Computed values

Compound  Symmetry  Case  Method  Remark  Defect formation energy at mid-gap [eV]
CaBa₂C₆O₆N₆  R3̄  point defect La_Ca, Δμ from equilibrium with the host's decomposition products  r²SCAN with HSE06 band edges  further charges may be stable  0.45
AgAuO2  P21/c  interstitial Au, in equilibrium with the phases into which the crystal would decompose  r²SCAN with HSE06 band edges  further charges may be stable  1.38
Bi₃Ca₅F  I4/mcm  point defect Fᵢ, optimal growth conditions for forming the defect  r²SCAN+rVV10 with HSE06 band edges  -  0.47
2H-WS2  P63/mmc  O on S's site, in the growth that favours it most  r²SCAN+rVV10 with HSE06 band edges  -  0.45
InBiBa₂S₅  Cmc2₁  point defect K_Ba, lattice site 4a (0 0.13 0.37), growth environment most favourable for its incorporation  r²SCAN+rVV10 with HSE06 band edges  further charges may be stable  0.07
Sr2GeO4  Pna21  O vacancy, site 4a at 0.25 0.51 0.36, in the growth that favours it most  r²SCAN with HSE06 band edges  further charges may be stable  0.21
ordered Mg₀.₈Cd₀.₂S  I4̄m2  point defect N_S, 4f site at (0, 0.5, 0.65), at the chemical potential limit giving the lowest defect formation energy  r²SCAN with HSE06 band edges  further charges may be stable  2.49
Zn8Se7S  F-43m  F on Se's site, site 24g at 0.5 0.25 0.25, in the growth that favours it most  r²SCAN with HSE06 band edges  -  1.09
PtSiSb  Pbca  point defect O_Sb, optimal growth conditions for forming the defect  r²SCAN with HSE06 band edges  -  4.09
wurtzite indium arsenide  P6₃mc  point defect Asᵢ, optimal growth conditions for forming the defect  r²SCAN+rVV10 with HSE06 band edges  -  2.39
Ga₂BaSe₄  Cccm  point defect v_Se, crystallographic site 8l, frac. coords. 0.24 0.91 0, growth regime where the defect forms most easily  r²SCAN+rVV10 with HSE06 band edges  -  1.48
Li₃NbO₄ (lithium orthoniobate)  I4̄3m  point defect Oᵢ, optimal growth conditions for forming the defect  r²SCAN with HSE06 band edges  -  2.53